Simulation summary

According to r2SCAN+rVV10 with HSE06 band edges, an I interstitial in alpha-TiNI (in equilibrium with the phases into which the crystal would decompose) has a formation energy with Fermi level in mid gap of 2.07 eV.

At the r2SCAN+rVV10 and r2SCAN level, triclinic BaBi2F12 in P1 shows an electron Frohlich coupling of 6.68, a hole Frohlich coupling of 27.3 and a mean longitudinal polar phonon of 29 meV.

According to r2SCAN, rhombohedral TlSn2(PO4)3 in R-3c has a formation energy of -2.15 eV/atom.

According to r2SCAN, tetragonal SrPdCuSn2 in I-4m2 has a field gradient Vzz (Sr) of -0.72 ×10²¹ V/m², a field gradient's asymmetry (Sr) of 0.00, a quadrupole coupling size (Sr) of 5.32 MHz, a highest NQR line (Sr) of 0.887 MHz, a field gradient Vzz (Pd) of 1.02 ×10²¹ V/m² and a field gradient's asymmetry (Pd) of 0.00.

According to PET-OMAD-S+D3(BJ) (machine-learned potential), tetragonal BeZn2CdS4 in P-42m has a formation energy of -0.86 eV/atom.

At the r2SCAN+rVV10 level, trigonal MgIn4S7 in P-3m1 shows an energy above hull of 48 meV/atom, a cohesive energy of 3.72 eV/atom and a density of 4.52 g/cm³.

At the r2SCAN level, tetragonal Pd7As2Te in I4/mmm shows an interband ε2 (3 eV) of 12 and an interband ε2 (5 eV) of 6.0.

According to r2SCAN, orthorhombic Nb11Ru in Immm has a lowest optical phonon at the zone centre (negative if imaginary) of 112.6 cm⁻¹.

According to r2SCAN+U, Ca3FeSi2O8 in Pmc21 has a formation energy of -3.07 eV/atom.

According to r2SCAN, tetragonal Zr2CrNiIr2Al2 in P-4m2 has a field gradient Vzz (Al) of -0.68 ×10²¹ V/m², a field gradient's asymmetry (Al) of 0.58, a quadrupole coupling size (Al) of 2.42 MHz and a highest NQR line (Al) of 0.686 MHz.

According to r2SCAN, monoclinic Li6PS5I in Cc has a largest longitudinal e of 0.33 C/m², a largest longitudinal d of 10.7 pC/N, a largest shear d of 19.1 pC/N, a size of hydrostatic d of 1.1 pC/N, a largest longitudinal g of 140 mV m/N and a largest thickness coupling k2 of 3.0 %.

According to r2SCAN, the Cu(2p) photoemission peak of orthorhombic Cu2CdSiS4 in Pmn21 (reference: copper, in space group 225) has a binding energy from the valence band top of 932.32 eV, a binding energy shift of -0.38 eV, an initial state part of the shift of -1.54 eV and a screening part of the shift of 1.15 eV.

At the r2SCAN level, orthorhombic Mg3NiRh2 in Cmmm shows a plasma frequency of 5.25 eV, a rms Fermi velocity of 6.10 ×10⁵ m/s, a resistivity times mean free path of 11.6 ×10⁻¹⁶ Ω m², a lowest plasma frequency of 4.83 eV, a highest plasma frequency of 5.59 eV and a resistivity times mean free path along best axis of 9.68 ×10⁻¹⁶ Ω m².

At the r2SCAN+rVV10 with HSE06 band edges level, F-43m BN(110) on I-42d CuBSe2(101) shows a valence offset (film less substrate) of -2.94 eV and a conduction offset (film less substrate) of 0.51 eV.

According to a dielectric-dependent hybrid+SOC, the BaxPb1−xHfO3 (x = 0.5)/PbSnO3 heterojunction, (001) orientation, at the in-plane lattice constant of Ba0.5Pb0.5HfO3 has a hole barrier from the first layer into the second of -0.0205 eV, a calculated first layer's gap of 4.49 eV and a calculated second layer's gap of 2.95 eV.

At the r2SCAN level, Cu7Ag in P4/mmm shows a states at the Fermi level of 0.29 per eV per atom.